DFT results

At the r²SCAN+rVV10 level, trigonal Sn₂Bi₂S₅ in #164 shows a unit cell volume (Z = 1) of 227.9 Å³. According to DFT (PBEsol), tetragonal WMoZr₂Te₁₆ in #97 has a unit cell volume of 1155 Å³ and a number of formula units Z of 2. At the DFT (PBEsol) level, cubic AlAuPtSc in #216 shows a unit cell volume of 264.0 Å³ and a number of formula units Z of 4. At the revPBE level, trigonal InBSb₂ in #156 shows a volume of the conventional unit cell of 110.6 Å³ and a number of formula units Z of 1. According to DFT (PBE), hexagonal GaMn₁₂Sc₂Ge₁₁ in #187 has a unit cell volume (Z = 1) of 368.9 Å³. According to DFT (PBEsol), Hf3MoW2N6 in P3 has a volume of the conventional unit cell of 136.7 Å³ and a number of atoms in the cell of 12. At the r2SCAN meta-GGA level, tetragonal Sn₄NiPd in #123 shows a unit cell volume of 129.0 Å³ and a number of atoms in the cell of 6. At the HSE06+D3 level, AgCu2PSe4 in I-4 shows a cell volume (Z = 2) of 338.4 Å³ and a volume per atom of 21.15 Å³. According to DFT (PBEsol), Li2ThGeSe4 in P2/m has a unit-cell volume of 181.5 Å³ and a number of atoms in the cell of 8. At the PET-OMat-S+D3(BJ) (machine-learned potential) level, pyrite-type magnesium ditelluride in #205 shows a unit cell volume (Z = 4) of 340.3 Å³. At the r²SCAN+rVV10 level, LuCo3 in R-3m shows a unit cell volume (hexagonal axes, Z = 9) of 497.9 Å³. According to TPSS, Mg2ZnNi in P4/mmm has a unit cell volume of 61.69 Å³ and a number of formula units Z of 1. According to MACE-MPA-0 (machine-learned potential), monoclinic Bi₂Sr₂O₄BrCl in #6 has a conventional cell volume of 231.8 Å³ and a number of formula units Z of 1. According to r²SCAN+SOC, LaAuCu4 in F-43m has a unit-cell volume of 378.3 Å³ and a number of atoms in the cell of 24. According to r2SCAN meta-GGA, CuGePSe in R3m has a unit cell volume (hexagonal axes, 12 atoms) of 244.0 Å³. At the PET-OMat-S (machine-learned potential) level, trigonal AlB₇N₈ in #156 shows a cell volume V of 104.3 Å³ and a number of atoms in the cell of 16. According to MACE-MPA-0 (machine-learned potential), trigonal GaIn₂Cu₃O₆ in #164 has a cell volume (12 atoms) of 160.8 Å³ and a volume per atom of 13.40 Å³. According to DFT (PBEsol), orthorhombic PtZrSi in #62 has a unit cell volume of 192.8 Å³ and a number of formula units Z of 4. According to r2SCAN meta-GGA, RhCoP in P4/nmm has a conventional cell volume (6 atoms) of 70.51 Å³ and a volume per atom of 11.75 Å³. At the r²SCAN+rVV10 level, rhombohedral WTa₁₆Cr₁₅O₈₈ in #160 shows a cell volume V (hexagonal axes, Z = 3) of 5069 Å³ and a volume per atom of 14.08 Å³. At the r2SCAN meta-GGA level, monoclinic Au₂In₃Sb₂P₃ in #8 shows a volume of the unit cell (20 atoms) of 437.9 Å³. At the DFT (PBEsol) level, hexagonal SrHOCl in #186 shows a volume of the conventional unit cell (Z = 2) of 144.0 Å³ and a volume per atom of 18.01 Å³. At the DFT (PBE) level, antifluorite dipotassium selenide shows a conventional cell volume (Z = 4) of 464.9 Å³. At the r2SCAN meta-GGA level, Rh2SnAs in P21/m shows a volume of the conventional unit cell (Z = 2) of 136.6 Å³ and a volume per atom of 17.08 Å³. At the DFT (PBEsol) level, monoclinic Al₂RbCsS₄ in #5 shows a conventional cell volume of 463.9 Å³ and a number of formula units Z of 2. According to r²SCAN+rVV10, tetragonal PbTl₂Cl₂F₂ in #139 has a conventional cell volume of 360.5 Å³ and a number of formula units Z of 2. At the DFT (PBEsol) level, SnGeO4 in P21/c shows a unit cell volume (12 atoms) of 118.5 Å³ and a volume per atom of 9.879 Å³. At the r2SCAN meta-GGA level, monoclinic HgCa₂TeO₆ in #14 shows a conventional cell volume (20 atoms) of 264.8 Å³ and a volume per atom of 13.24 Å³. At the r²SCAN+D3(BJ) level, monoclinic MoWSSe₃ in #11 shows a unit cell volume of 238.9 Å³, a number of formula units Z of 2 and a volume per atom of 19.91 Å³. According to r2SCAN meta-GGA, rhombohedral Ba₂TiO₆Te in #146 has a volume of the conventional unit cell (hexagonal axes) of 455.7 Å³, a number of atoms in the cell of 30 and a volume per atom of 15.19 Å³. According to BEEF-vdW, Ti2Pt in I4/mmm has a unit cell volume (6 atoms) of 96.99 Å³ and a volume per atom of 16.16 Å³. At the EAM (force field) level, NiAg in Pm-3m shows a unit cell volume (Z = 1) of 28.91 Å³ and a volume per atom of 14.45 Å³.